Computed values

HfRhAl5 (P4/mmm); r2SCAN; ε′(633 nm): 3.0; imaginary relative permittivity (2nk) at 633 nm: 21
Cu2CdMnS4 (I-42m); r2SCAN; ε′(633 nm): 2.6; imaginary relative permittivity (2nk) at 633 nm: 0.85
hexagonal ScRh3 (No. 194); r2SCAN; ε′(633 nm): -4.2; imaginary relative permittivity (2nk) at 633 nm: 28
hexagonal LaPt4Al6 (No. 187); r2SCAN; ε′(633 nm): -4.0; imaginary relative permittivity (2nk) at 633 nm: 14
orthorhombic Mg3Ag3Al2 (No. 71); r2SCAN; ε′(633 nm): -26; imaginary relative permittivity (2nk) at 633 nm: 20
tetragonal FeCo2GaN (No. 123); r2SCAN; ε′(633 nm): 4.7; imaginary relative permittivity (2nk) at 633 nm: 18
Ti2Co3Ni (R-3m); r2SCAN; ε′(633 nm): -5.9; imaginary relative permittivity (2nk) at 633 nm: 24
tetragonal Sc5Ru4Ir (No. 123); r2SCAN; ε′(633 nm): 2.7; imaginary relative permittivity (2nk) at 633 nm: 7.9
LiLa2Rh4P3 (P-4m2); r2SCAN; ε′(633 nm): 4.3; imaginary relative permittivity (2nk) at 633 nm: 14
BaAl2Sn2 (P4/nmm); r2SCAN; ε′(633 nm): 8.6; imaginary relative permittivity (2nk) at 633 nm: 21
trigonal Sc3As2P (No. 164); r2SCAN; ε′(633 nm): 8.8; imaginary relative permittivity (2nk) at 633 nm: 13
Y2Mg2Cu3 (C2/m); r2SCAN; ε′(633 nm): -6.7; imaginary relative permittivity (2nk) at 633 nm: 14
tetragonal MgHf2Nb (No. 123); r2SCAN; ε′(633 nm): 1.9; imaginary relative permittivity (2nk) at 633 nm: 17
PtInGe (C2/m); r2SCAN; ε′(633 nm): -1.7; imaginary relative permittivity (2nk) at 633 nm: 24
tetragonal RuRh4Pd (No. 123); r2SCAN; ε′(633 nm): -34; imaginary relative permittivity (2nk) at 633 nm: 30
rhombohedral Ca3Ag2InAl6 (No. 166); r2SCAN; ε′(633 nm): -5.1; imaginary relative permittivity (2nk) at 633 nm: 21
monoclinic Ca2Ir2GaGe3 (No. 8); r2SCAN; ε′(633 nm): -0.36; imaginary relative permittivity (2nk) at 633 nm: 14
AgPd2Te6 (C2/m); r2SCAN+rVV10; ε′(633 nm): -4.6; imaginary relative permittivity (2nk) at 633 nm: 16
tetragonal Ba2Au3GaAl4 (No. 115); r2SCAN; ε′(633 nm): -8.7; imaginary relative permittivity (2nk) at 633 nm: 16
tetragonal CaSc2Ag3 (No. 123); r2SCAN; ε′(633 nm): -3.2; imaginary relative permittivity (2nk) at 633 nm: 6.9
orthorhombic NdNi2In (No. 51); r2SCAN; ε′(633 nm): -2.1; imaginary relative permittivity (2nk) at 633 nm: 18
tetragonal Mg2AuSn (No. 123); r2SCAN; ε′(633 nm): -20; imaginary relative permittivity (2nk) at 633 nm: 9.2
orthorhombic IrPdB (No. 43); r2SCAN; ε′(633 nm): -0.56; imaginary relative permittivity (2nk) at 633 nm: 18
tetragonal Sc5Ir4Zn (No. 123); r2SCAN; ε′(633 nm): -8.5; imaginary relative permittivity (2nk) at 633 nm: 14
orthorhombic Sc2Pt4AlSi (No. 38); r2SCAN; ε′(633 nm): 8.7; imaginary relative permittivity (2nk) at 633 nm: 21
cubic ScMgNiPt (No. 216); r2SCAN; ε′(633 nm): -5.8; imaginary relative permittivity (2nk) at 633 nm: 8.7
Ag5TeSe2 (I4/mmm); r2SCAN+rVV10; ε′(633 nm): 3.8; imaginary relative permittivity (2nk) at 633 nm: 10
orthorhombic Sc6Ir5Sn (No. 71); r2SCAN; ε′(633 nm): -5.5; imaginary relative permittivity (2nk) at 633 nm: 9.7
trigonal SrGa2Ge2 (No. 164); r2SCAN; ε′(633 nm): 14; imaginary relative permittivity (2nk) at 633 nm: 17
tetragonal LaAu2As2 (No. 139); r2SCAN; ε′(633 nm): 7.8; imaginary relative permittivity (2nk) at 633 nm: 17
Gd2HfN3 (P-3m1); r2SCAN; ε′(633 nm): 0.61; imaginary relative permittivity (2nk) at 633 nm: 1.1
NdOs4Sb12 (Im-3); r2SCAN; ε′(633 nm): 16; imaginary relative permittivity (2nk) at 633 nm: 16